{"formula": "TiVGe", "sg": "I4/mmm, tetragonal", "xc": "TPSS", "remark": "doubtful: it includes the strain energy of another functional's geometry", "heat of formation [eV atom⁻¹]": -0.63}
{"formula": "C8H7BrS2", "sg": "P-1", "xc": "r2SCAN+D3(BJ)-ATM", "heat of formation [eV atom⁻¹]": -0.03}
{"formula": "C5H3AgO3", "sg": "P21/c", "xc": "r2SCAN+rVV10", "heat of formation [eV atom⁻¹]": -0.36}
{"formula": "Gd2MoO6", "sg": "I41/acd, tetragonal", "xc": "r²SCAN", "heat of formation [eV atom⁻¹]": -3.14}
{"formula": "Na2Zn7Sn2As8", "sg": "Pmmn, orthorhombic", "xc": "r2SCAN+rVV10", "heat of formation [eV atom⁻¹]": -0.32}
{"formula": "SrIn2", "sg": "Imma, orthorhombic", "xc": "r²SCAN", "heat of formation [eV atom⁻¹]": -0.60}
{"formula": "Li5PS", "sg": "P4/mmm, tetragonal", "xc": "GGA-PBEsol", "heat of formation [eV atom⁻¹]": -0.95}
{"formula": "κ-Hf9W4B", "xc": "r²SCAN", "heat of formation [eV atom⁻¹]": -0.18}